According to r2SCAN with HSE06 band edges, Sn incorporated on the Bi sublattice in Bi2Ge3O9 (P63/m, No. 176) has a PL FWHM (300 K, electron capture, initial charge 0) of 0.61 eV.

According to r2SCAN, CaPbCr2O8 (P-3m1) has a Pb 6s PDOS per atom integrated over occupied states of 1.9, a centre of gravity of the occupied Pb 6s states with respect to the top of the valence band of -5.14 eV, a Pb 6p PDOS per atom integrated over occupied states of 0.7, a centre of gravity of the occupied Pb 6p states with respect to the top of the valence band of -3.29 eV, a Cr 3d PDOS per atom integrated over occupied states of 3.9 and a centre of gravity of the occupied Cr 3d states with respect to the top of the valence band of -3.71 eV.

According to r2SCAN, Y2FePt4Si3 (P-4m2) has a K_0 of 165 GPa.

According to r2SCAN with HSE06 band edges, Fe incorporated on the Mg sublattice in MgTe2O5 (Pbcn, No. 60) (remark: further charges may be stable) has a ZPL (e⁻ capture at q = +1) of 1.83 eV, a Franck–Condon relaxation energy on electron trapping by the +1 charge state of 0.69 eV, a mean phonon energy ħω for electron capture at q = +1 of 61 meV and a lower limit on the Huang–Rhys factor for electron capture by a center of charge +1 of 11.3.

At the EV93 level, Tl substituting for Cd in AgCuCdSiS4 (I-4) (1 in 4) shows a computed largest eigenvalue gap in the neighborhood of the Fermi level of 0.348 eV and a computed energy gap between occupied and unoccupied states of 0.000 eV.

According to r2SCAN + spin-orbit coupling, MnCo3Si4 (R3) has a manganese orbital moment m_orb for S ∥ c of -0.008 μ_B and a Mn orbital moment for magnetization along the a axis of -0.002 μ_B.

According to r2SCAN, the cobalt iridium boride CoIr6B3 (P21/m, No. 11) has an abs(m_spin) on Co (SOC) of 2.09 μ_B and a net spin magnetisation including spin-orbit coupling of 2.41 μB per formula unit.

According to r2SCAN, LaNi3PdB (P6/mmm) has a Ni–B nearest-neighbor distance of 2.03 Å, a Ni–Pd nearest-neighbor distance of 2.66 Å, a La–Ni nearest-neighbor distance of 2.93 Å and a La–Pd nearest-neighbor distance of 2.98 Å.

At the DD-RSH-CAM level, antisite Sb on the In sublattice in Ba2InSbSe5 (Cmc21, No. 36) (remark: further charges may be stable; By its imaginary polar vibration the perfect crystal would distort at 0 K, and these numbers are for the undistorted form) shows a trap level E_t − E_v (+2/+1) of 0.68 eV, a trap depth E_c − E_t (+2/+1) of 1.03 eV, a trap level E_t − E_v (+1/0) of 0.74 eV and a trap depth E_c − E_t (+1/0) of 0.97 eV.

According to r2SCAN, ordered In0.5Ga0.5VO4 (C2/m, No. 12) has a lowest zone-center optical phonon frequency (negative if imaginary) of 128.6 1/cm.

According to r2SCAN with HSE06 band edges, Fe incorporated on the Ti sublattice in Ruddlesden–Popper Nd2Ti2O5S2 (remark: further charges may be stable) has a ZPL position for hole capture by a center of charge -2 of 1.50 eV, an E_rel (h⁺ capture at q = -2) of 0.45 eV, a mean phonon energy of the q → q + 1 hole-capture transition with q = -2 of 82 meV, a HR factor S, lower limit (h⁺ capture, charge state -2) of 5.5, a classical hole capture barrier from the configuration coordinate diagram (initial charge -2) of 0.62 eV and an E_em (radiative h⁺ capture, initial charge -2) of 1.06 eV.

At the r2SCAN level, the Ti-Ni-Ga compound Ti2Ni2Ga (P4/mbm, No. 127) shows an absorption cross section per particle volume (C_abs/V) for a small sphere immersed in water, 400 to 700 nm of 12 μm²/μm³ and an absorption cross section per particle volume (C_abs/V) for a small sphere immersed in water, 700 to 1350 nm of 4.2 μm²/μm³.

At the PET-OMat-S (machine-learned potential) level, the Mn-Al compound Mn4Al3 (I4/mmm, No. 139) shows a V/N of 12.0 Å3/atom.

According to r2SCAN+D4, Cu4AlGaS6 (Cm) (+1.2% biaxial strain in the (001) plane) has a DOS near E_F (about ±0.4 eV) of 0.511 states/eV per atom, a strain-induced change in total energy of 2.500 meV atom⁻¹ and a direction-averaged in-plane stress σ_ip (positive for tension) of 1.888 GPa.

According to r2SCAN, the bismuth tin ruthenium oxide Bi7SnRu16O48 (Cm, No. 8) (remark: the magnetic order is undecided) has a net magnetic moment μ of 0.12 Bohr magnetons per atom.

At the SevenNet-l3i5 (machine-learned potential) level, SrAlF6 (Fm-3m) shows a lowest zone-center optical phonon frequency (negative if imaginary) of -55.61 1/cm.